First-principles data

compound & space group & case & functional & min ω$_{opt}$(Γ) (r2SCAN, < 0 if imaginary) [1/cm] & frequency of the top phonon branch at Γ at the r2SCAN level, ignoring LO-TO splitting [1/cm] & ω$_{min}$ at cell-doubling q-points (r2SCAN, negative if imaginary) [1/cm] & r2SCAN most negative phonon frequency (0 if no imaginary modes) [1/cm] & highest lattice vibrational frequency from the r2SCAN meta-GGA [1/cm] & average phonon frequency (r2SCAN) [1/cm] \\
\hline
Rh$_2$RbP$_2$ & I4/mmm & element: Rh & r2SCAN, harmonic & 73 & 393 & 36 & 0 & 393 & 208 \\